DFT results

As2CuKMn2 (I41md, No. 109) | r²SCAN | unit-cell volume: 487.9 Å³ | number of formula units Z: 4
ordered Rb0.5Li0.5GaCl4 (R-3, No. 148) | r²SCAN+rVV10 | unit-cell volume (hexagonal axes, 36 atoms): 898.6 Å³ | volume per atom: 24.96 Å³
RbSrNbO4 (P212121) | r²SCAN | unit-cell volume (28 atoms): 485.2 Å³
Br8GeRb6 (R-3, No. 148) | r²SCAN+rVV10 | unit-cell volume (hexagonal axes, Z = 3): 1655 Å³
FMn4O7 (P1, No. 1) | r²SCAN+U | unit-cell volume: 115.3 Å³ | number of atoms in the cell: 12 | volume per atom: 9.610 Å³
Th3P4-type zirconium(IV) nitride | PET-OMat-S (machine-learned potential) | unit-cell volume (28 atoms): 312.4 Å³ | volume per atom: 11.16 Å³
BaGa2Mg4Pb (P4/mmm, No. 123) | r²SCAN | unit-cell volume (8 atoms): 208.7 Å³
hafnium monosilicide (Cmmm, No. 65) | GGA-PBEsol | unit-cell volume (Z = 2): 68.44 Å³
AuTe2I (Pmma) | SevenNet-l3i5 (machine-learned potential) | unit-cell volume (Z = 2): 260.7 Å³
fcc silver | DFT-LDA | unit-cell volume: 64.14 Å³ | number of atoms in the cell: 4
MgNi4Zr (F-43m, No. 216) | r²SCAN | unit-cell volume (24 atoms): 314.9 Å³ | volume per atom: 13.12 Å³
rubidium hexafluoroarsenate (Fm-3m, No. 225) | r²SCAN+rVV10 | unit-cell volume: 729.9 Å³ | number of formula units Z: 4
O6PbSnSr2 (Pmm2, No. 25) | PW91 | unit-cell volume (10 atoms): 155.2 Å³
kesterite-type copper zinc germanium sulfide | r²SCAN+D3 | unit-cell volume (Z = 2): 291.5 Å³
InTi3 (Pm-3m, No. 221) | r²SCAN | unit-cell volume: 71.66 Å³ | number of formula units Z: 1
CuPdPt (P3m1, No. 156) | r²SCAN | unit-cell volume: 42.12 Å³ | number of atoms in the cell: 3
BC3Co2La2 (P1, No. 1) | MACE-MPA-0 (machine-learned potential) | unit-cell volume (8 atoms): 110.6 Å³ | volume per atom: 13.83 Å³
IrLaPRhSn (P4/nmm, No. 129) | r²SCAN+SOC | unit-cell volume (10 atoms): 188.5 Å³
Co2Sn3Zr3 (P-62m, No. 189) | PET-OMat-S (machine-learned potential) | unit-cell volume (Z = 1): 154.8 Å³
GeRu5 (P-3m1, No. 164) | r²SCAN | unit-cell volume: 83.21 Å³ | number of formula units Z: 1
Li2RuO3 (Immm) | GGA-PBEsol (remark: doubtful) | unit-cell volume: 102.5 Å³ | number of formula units Z: 2
GeLa2Ni2Si (P-6m2, No. 187) | PET-OMat-S (machine-learned potential) | unit-cell volume: 125.6 Å³ | number of formula units Z: 1
CrRu5 (Cm, No. 8) | PET-OMat-S (machine-learned potential) | unit-cell volume: 161.6 Å³ | number of atoms in the cell: 12 | volume per atom: 13.46 Å³
AgSnBi (F-43m) | r²SCAN | unit-cell volume: 330.2 Å³ | number of atoms in the cell: 12 | volume per atom: 27.52 Å³
CaLaCuS3 (Cmcm) | GGA-PBEsol | unit-cell volume (24 atoms): 518.8 Å³ | volume per atom: 21.62 Å³
yavapaiite-type BaMoO8P2 | r²SCAN+U | unit-cell volume: 340.1 Å³ | number of formula units Z: 2
BaS4SnSr (Ama2, No. 40) | BEEF-vdW | unit-cell volume (Z = 4): 836.8 Å³
NiRh2Sc (P4/mmm, No. 123) | PET-OMat-S (machine-learned potential) | unit-cell volume (Z = 1): 57.51 Å³ | volume per atom: 14.38 Å³
O9Si2V2 (Pmn21, No. 31) | r²SCAN | unit-cell volume (26 atoms): 467.2 Å³
AlBNP (P3m1, No. 156) | SevenNet-0 (machine-learned potential) | unit-cell volume: 46.44 Å³ | number of formula units Z: 1
Ba3Fe2O8 (C2/m, No. 12) | r²SCAN | unit-cell volume (Z = 2): 404.0 Å³ | volume per atom: 15.54 Å³
BaAg2S2 (P-3m1) | PET-MAD-S 1.6 (machine-learned potential) | unit-cell volume: 121.0 Å³ | number of formula units Z: 1